First-principles data

Crystal; Space group; System; Method; Remark; Result
wurtzite-stannite ZnAg₂GeS₄; -; -; r²SCAN; signs depend on the cell's orientation; "second-harmonic coefficient (d33) 28.6 pm/V; second-harmonic coefficient (d32) -11.3 pm/V; second-harmonic coefficient (d31) -0.73 pm/V"
RuMn₂V₃; #123; -; r²SCAN; -; "mean Bader basin volume (V) 10.9 Å³; mean Bader basin volume (Mn) 14.6 Å³; mean Bader basin volume (Ru) 18.4 Å³"
ordered In₀.₂₅Al₀.₇₅P; #215; phosphorus-on-indium antisite; r²SCAN with HSE06 band edges; -; "zero phonon line (hole capture at charge +1) 1.21 eV; relaxation energy (hole capture at charge +1) 0.24 eV; mean phonon energy (hole capture at charge +1) 39 meV; lower bound on the Huang Rhys factor (hole capture at charge +1) 6.1; classical barrier to nonradiative capture (hole capture at charge +1) 0.98 eV; emission peak if radiative (hole capture at charge +1) 0.97 eV"
InSi₃C₃N; #6; -; SCAN+rVV10; -; computed band gap 2.61 eV
InSbSe; #6; -; optB86b-vdW; -; density 5.24 g/cm³
SnCdAg₂Se₂S₂ (101) surface; #42; S-terminated, with CdSn beneath, from the bulk band edges; HSE; -; surface ionization energy 7.33 eV
InTeSe₃; #11; -; r²SCAN+rVV10; -; "interband ε2 (0.5 eV) 2.2; interband ε2 (0.75 eV) 3.1; interband ε2 (1 eV) 5.5; interband ε2 (1.25 eV) 9.6; interband ε2 (1.5 eV) 13; interband ε2 (2 eV) 21"
NbTl₂Br₆; #14; -; r²SCAN+rVV10; -; "electron mass (along b) 1.1 m_e; electron mass (at 12° from a) 1.3 m_e; electron mass (at 12° from the normal to the ab plane) 5.4 m_e"
GaIr₂MgSr₂; #72; -; r²SCAN; -; states at Fermi level with spin-orbit coupling 0.28 per eV per atom
PtSrSbO₆; #149; at T = 600 K; r²SCAN; "metallic, and in good metals electrons carry most of the heat; the lattice part leaves out scattering by electrons, so may be too high"; "lattice thermal conductivity 2.7 W/(m K); isotopically pure lattice thermal conductivity 2.7 W/(m K); lattice thermal conductivity in 100 nm grains 2.2 W/(m K); lattice thermal diffusivity 1.0 mm²/s; isochoric heat capacity 2.67 MJ/(m³ K); heat capacity weighted anharmonic linewidth percent of frequency 3.2"
ordered Hf₀.₅Ti₀.₅Ir; #74; -; HSE; -; bulk modulus 226 GPa
Ag₇SbSe₆; #146; -; r²SCAN; -; states at the Fermi level 0.069 per eV per atom
ZrSiSe; P4/nmm; -; r²SCAN; -; "nearest neighbours (Si–Si) 2.55 Å; nearest neighbours (Zr–Se) 2.76 Å"
indium arsenate (InAsO₄); #141; at T = 300 K; r²SCAN; -; "median free path (heat carriers) 19 nm; median speed (heat carriers) 3.0 km/s; median lifetime (heat carriers) 5.3 ps"
rubidium bromate (RbBrO₃); #160; -; r²SCAN; signs depend on the cell's orientation; "Pockels coefficient (r33) -2.65 pm/V; Pockels coefficient (r51) -0.85 pm/V; Pockels coefficient (r13) -0.53 pm/V; Pockels coefficient (r22) 0.30 pm/V"
Ba4TiSb4; P42/nmc; Sb vacancy; r²SCAN+rVV10 with HSE06 band edges; -; emission width at 300 K (electron capture at charge +2) 0.23 eV